ZrMnGe2 (P4/nmm) was studied in PBEsol+DMFT (remark: doubtful: the result may owe much to the strain of another method's geometry), where its largest long-lived d-shell local moment in the paramagnetic state equals 2.530 μB and its max. instantaneous d moment equals 3.010 μB. Within PBEsol+DMFT, Nb3Cu (Pm-3n) is found to have a largest long-lived d-shell local moment in the paramagnetic state of 0.176 μB, a max. instantaneous d moment of 1.753 μB and a quasiparticle mass renormalization of 1.155. Within PBEsol+DMFT, the point defect C_N in Fe2CoCuN (P4/mmm) (1 in 8) is found to have a largest long-lived d-shell local moment in the paramagnetic state of 1.597 μB and a max. instantaneous d moment of 2.240 μB. Within PBEsol+DMFT, Ga substituting for Fe (site 4 of 4) in Fe13Ge3 (Pm-3m) (1 in 26) is found to have a largest long-lived d-shell local moment in the paramagnetic state of 2.273 μB and a max. instantaneous d moment of 2.556 μB. Within PBEsol+DMFT, RuCu8 (I4/mmm) is found to have a largest long-lived d-shell local moment in the paramagnetic state of 0.419 μB, a max. instantaneous d moment of 1.493 μB and a quasiparticle mass renormalization of 1.213. Within PBEsol+DMFT, Co4Ni3Cu (P2/m) (-1% uniaxial strain along [010]) is found to have a largest long-lived d-shell local moment in the paramagnetic state of 0.986 μB, a max. instantaneous d moment of 1.650 μB and a quasiparticle mass renormalization of 2.367. FeZn2 (Cmcm) was studied in PBEsol+DMFT, where its largest long-lived d-shell local moment in the paramagnetic state equals 1.843 μB, its max. instantaneous d moment equals 2.317 μB and its quasiparticle mass renormalization equals 4.439. Within PBEsol+DMFT, CuAgMoTe4 (P222) is found to have a largest long-lived d-shell local moment in the paramagnetic state of 0.042 μB and a max. instantaneous d moment of 1.784 μB. Within PBEsol+DMFT, L10 CoPd is found to have a largest long-lived d-shell local moment in the paramagnetic state of 1.844 μB and a max. instantaneous d moment of 1.964 μB. Mo2V2FeCoGa2 (P-4m2) (on the lattice of Mo2Mn2FeCoGa2) was studied in PBEsol+DMFT, where its largest long-lived d-shell local moment in the paramagnetic state equals 0.954 μB, its max. instantaneous d moment equals 2.019 μB and its quasiparticle mass renormalization equals 1.672. Within PBEsol+DMFT, the point defect S_Cl (site 2 of 2) in Rb2NiCl5 (I4mm) (1 in 20) is found to have a largest long-lived d-shell local moment in the paramagnetic state of 1.183 μB and a max. instantaneous d moment of 1.466 μB. The point defect N_O (next to 2 Hf and 1 Nb) in HfNbO4 (P-42_1m) (1 in 16) was studied in PBEsol+DMFT, where its largest long-lived d-shell local moment in the paramagnetic state equals 0.715 μB and its max. instantaneous d moment equals 1.498 μB. SrCu2O3 (Pmmn) (-0.5% uniaxial strain along [001]) was studied in PBEsol+DMFT, where its largest long-lived d-shell local moment in the paramagnetic state equals 0.790 μB and its max. instantaneous d moment equals 0.919 μB. Ru5Co (Cmmm) was studied in PBEsol+DMFT, where its largest long-lived d-shell local moment in the paramagnetic state equals 0.276 μB, its max. instantaneous d moment equals 1.584 μB and its quasiparticle mass renormalization equals 1.301. Within PBEsol+DMFT, Cu2Ni (Cmcm) (on the lattice of Cu2Al) is found to have a largest long-lived d-shell local moment in the paramagnetic state of 0.272 μB, a max. instantaneous d moment of 0.995 μB and a quasiparticle mass renormalization of 1.835. Within PBEsol+DMFT, PdCN2 (Cmcm) (on the lattice of NiCN2) is found to have a largest long-lived d-shell local moment in the paramagnetic state of 0.070 μB, a max. instantaneous d moment of 1.036 μB and a quasiparticle mass renormalization of 1.110. Within PBEsol+DMFT, PdPt3Se8 (R-3) (+0.8% biaxial strain in the (0001) plane) is found to have a largest long-lived d-shell local moment in the paramagnetic state of 0.066 μB, a max. instantaneous d moment of 0.875 μB and a quasiparticle mass renormalization of 1.016. Within PBEsol+DMFT, Cu6BiO8 (Fm-3m) is found to have a largest long-lived d-shell local moment in the paramagnetic state of 0.788 μB and a max. instantaneous d moment of 0.925 μB. RuIn2 (Fddd) was studied in PBEsol+DMFT, where its largest long-lived d-shell local moment in the paramagnetic state equals 0.050 μB, its max. instantaneous d moment equals 1.482 μB and its quasiparticle mass renormalization equals 1.189.